First-principles data

compound; space group; system; method; result
barium tungsten oxide (Ba₂WO₅); Pnma; (001) facet, outermost layer Ba, subsurface O; r²SCAN; outward relaxation of surface Ba atoms relative to the slab center -0.19 Å
intermetallic Li₃In₂; R3̄m; (101̄1) facet, outermost layer Li, subsurface In, Li and In; r²SCAN; outward relaxation of surface Li atoms relative to the slab center 0.31 Å
intermetallic Sr₃Ga₄; Immm; (013) facet, outermost layer a half-occupied layer of Sr, subsurface Ga; r²SCAN; outward relaxation of surface Sr atoms relative to the slab center -0.23 Å
Al7C3N3; P63mc; (10-10) surface, ending in Al4CN2 over Al6C4N2; r²SCAN; outward relaxation of surface C atoms relative to the slab center 0.11 Å
thallium praseodymium molybdenum oxide (TlPrMo₂O₈); P4/nnc; (201) facet, outermost layer O (out of Mo₂O₂), subsurface O, a half-occupied layer of Mo₂O₂, O, TlPrO₂, O, O, Mo₂O (out of Mo₂O₂) and O; r²SCAN; outward relaxation of surface O atoms relative to the slab center 0.09 Å
Sc₆GeS₅; C2/m; (010) facet, outermost layer Sc₂S₂, subsurface Sc₂GeS; r²SCAN; "outward relaxation of surface Sc atoms relative to the slab center -0.19 Å; outward relaxation of surface S atoms relative to the slab center 0.06 Å"
platinum silver boride (PtAgB); R3̄m; (101̄4) facet, outermost layer B, subsurface Pt; r²SCAN; outward relaxation of surface B atoms relative to the slab center -0.19 Å
C6H2Cl4InN2S4; Cmcm; (010) surface, ending in 2 N over 4 S and 2 Cl; r2SCAN+rVV10; outward relaxation of surface N atoms relative to the slab center 0.11 Å
barium copper tantalum sulfide (BaCuTaS₄); P2₁/m; (112̄) facet, outermost layer CuS, subsurface BaS; r2SCAN+rVV10; "outward relaxation of surface Cu atoms relative to the slab center -0.11 Å; outward relaxation of surface S atoms relative to the slab center 0.06 Å"
lanthanum titanium oxide (La₂Ti₂O₇); P2₁; (101̄) facet, outermost layer O, subsurface O; r²SCAN; outward relaxation of surface O atoms relative to the slab center -0.05 Å
monoclinic Sr₂MnMoO₆; -; (010) facet, outermost layer O, subsurface O; r2SCAN+U; outward relaxation of surface O atoms relative to the slab center -0.17 Å
intermetallic YAl; Cmcm; (110) facet, outermost layer Y, subsurface Al; r²SCAN; outward relaxation of surface Y atoms relative to the slab center -0.40 Å